compound & space group & theory & result \\
\hline
CaLiLuMg$_{3}$N$_{4}$ & P2$_{1}$/m & r2SCAN & cell volume V (20 atoms) 246.4 Å³; volume per atom 12.32 Å³ \\
Ag$_{2}$BiIn$_{4}$SbTe$_{4}$ & C222 & r2SCAN & cell volume (Z = 2) 841.3 Å³ \\
C$_{2}$MoSc & P6$_{3}$/mmc & r2SCAN & unit-cell volume (8 atoms) 88.62 Å³ \\
ordered In$_{0.75}$Ga$_{0.25}$P$_{0.5}$As$_{0.5}$ & Pm & PET-OMat-S (machine-learned potential) & cell volume (8 atoms) 212.7 Å³; volume per atom 26.59 Å³ \\
MgZnO2 & R-3m & SevenNet-l3i5 (machine-learned potential) & volume of the conventional unit cell (hexagonal axes, 24 atoms) 238.0 Å³ \\
HgMgP$_{4}$Sn$_{2}$ & I-4 & r2SCAN+rVV10 & unit cell volume 399.0 Å³; number of formula units Z 2 \\
holmium orthoferrite (HoFeO$_{3}$) & Pnma & PBE+D3 & unit cell volume (Z = 4) 222.2 Å³; volume per atom 11.11 Å³ \\
Li$_{10}$Ni$_{2}$Pt$_{3}$Sb$_{5}$ & C2 & r2SCAN & conventional cell volume (40 atoms) 602.8 Å³ \\
GaIn$_{2}$P$_{2}$Sb & Imm2 & PBEsol & unit cell volume (12 atoms) 314.7 Å³ \\
BaPtSb & P-6m2 & r2SCAN & conventional cell volume 89.55 Å³; number of formula units Z 1 \\
ordered In$_{0.75}$Ga$_{0.25}$As$_{0.25}$Sb$_{0.75}$ & R3m & PET-OMat-S (machine-learned potential) & unit cell volume (hexagonal axes) 796.6 Å³; number of atoms in the cell 24 \\
wurtzite aluminum antimonide & P6$_{3}$mc & PET-MAD-S 1.6 (machine-learned potential) & unit cell volume (4 atoms) 118.2 Å³; volume per atom 29.55 Å³ \\
cesium hexafluoroaurate (CsAuF$_{6}$) & R-3m & r2SCAN & unit cell volume (hexagonal axes, Z = 3) 445.5 Å³ \\
ordered InSe$_{0.5}$S$_{0.5}$ & Pmn2$_{1}$ & MACE-MPA-0+D3(BJ) (machine-learned potential) & cell volume V (16 atoms) 457.1 Å³ \\
ordered Ta$_{0.5}$Nb$_{0.5}$WC$_{2}$ & P2/m & PBE & unit cell volume 86.84 Å³; number of atoms in the cell 8; volume per atom 10.86 Å³ \\
Ca$_{2}$CuPd$_{2}$ & Immm & r2SCAN & cell volume V (Z = 2) 205.4 Å³ \\